DFT results

compound; functional; remark; result
Pm-3m LaPd3(110) on P-62m SrP(10-10); r2SCAN+rVV10; this method failed a lab check: work of separation; interface separation energy 2.21 J m-2
film of I4₁/amd ZrSiO₄(110) on P4/nmm SrHCl(001); r2SCAN+rVV10; -; "interface separation energy 0.22 J m-2; shortest nearest-neighbor distance across the interface 2.75 angstrom; interface dipole -0.03 eV"
film of I4/mmm Sr₄P₂O(001) on P2₁/m HfSe₃(001); r2SCAN+rVV10; -; "interface separation energy 0.63 J m-2; shortest nearest-neighbor distance across the interface 3.06 angstrom; interface dipole -1.58 eV"
film of P3̄m1 MgO₂H₂(0001) on Fm3̄m ZrO₂(111); r2SCAN+rVV10; -; "interface separation energy 0.409 J m-2; shortest nearest-neighbor distance across the interface 1.87 angstrom; interface dipole -0.604 eV"